r2SCAN+U gives Li2VF6 (P4_2/mnm) an abs(CQ) for V of 12.1 MHz and a position of the highest-frequency peak in the vanadium NQR spectrum of 2.59 MHz. r2SCAN + SOC gives holes in the valence band of kaolinite (Al2Si2O5(OH)4) (remark: The holes are so heavy that they may hop rather than move in bands, which the calculation assumes) a highest power factor normalised by the relaxation time at 300 K of 15 ×10¹⁰ W/(m K² s), a highest power factor normalised by the relaxation time at 600 K of 14 ×10¹⁰ W/(m K² s) and a highest power factor normalised by the relaxation time at 900 K of 13 ×10¹⁰ W/(m K² s). Experiment gives the interface of SiO2 with Ta2O5 a conduction band offset of 3.1 eV (in size, film). r2SCAN+rVV10 with HSE06 band edges gives the SiO2(10-10) (P3_221)/Ta2O5(100) (C2/c) interface a hole barrier from the film into the substrate of -1.26 eV and an electron barrier from the substrate into the film of 1.92 eV. r2SCAN+U gives Sr2Ni(BO3)2 (C2/m) a pressure coefficient of the band gap dE_g/dP of 37.9 meV/GPa, a computed volume deformation potential of the band gap aV of -4.08 eV, a d ln μ/d ln V of the magnetic moment μ of 0.00 and a K of 108 GPa. r2SCAN+rVV10 predicts that PaPuSe4 (P4/mmm) has a shortest Pa–Se bond length of 2.92 angstrom and a shortest Pu–Se bond length of 2.98 angstrom. Measurements on FePt3 (chemically disordered, Fm-3m) find a magnetic anisotropy constant of 0.006 MJ/m³ (film, uniaxial Ku, disordered by ion irradiation). DFT-LDA gives L12 FePt3 (Pm-3m) (+1.6% biaxial strain in the (001) plane) (remark: not the ground state; doubtful) a magnetocrystalline anisotropy per atom (positive favours an easy axis over an easy plane) of -0.266 meV/atom and a Ku of -3.016 MJ/m³. r2SCAN+rVV10 gives Co2RhSb3 (P-6m2) a formation energy of -0.20 eV/atom. r2SCAN meta-GGA predicts that NaAl(SO4)2 (C2/m) has an elastic stiffness C44 of 35.9 GPa, an elastic stiffness C55 of 21.6 GPa, an elastic stiffness C66 of 56.8 GPa, an elastic stiffness C15 of -9.5 GPa, an elastic stiffness C25 of -10.8 GPa and an elastic stiffness C35 of -7.8 GPa. HSE06 hybrid DFT predicts that the (11-20) surface plane of Y3Sb2Te (P-3m1) (8.6 Å film) has an average DOS within approximately ±0.2 eV of the Fermi level of 0.426 states/eV per atom. DFT (PBEsol) predicts that PtPd2Ni4 (R3m) (spins alternating (11-20) planes) has an average DOS within approximately ±0.4 eV of the Fermi level of 2.070 states/eV per atom, a largest on-site spin moment of 0.471 μ_B and a total energy minus that of the run with ferromagnetic starting moments of 65.74 meV per Ni atom. r2SCAN0 gives InB4PSb4 (I-4) a computed E_gap of 1.98 eV. r2SCAN meta-GGA predicts that Sc3FeCo2 (P4/mmm) has a paramagnetic Curie temperature θp of 1060 K.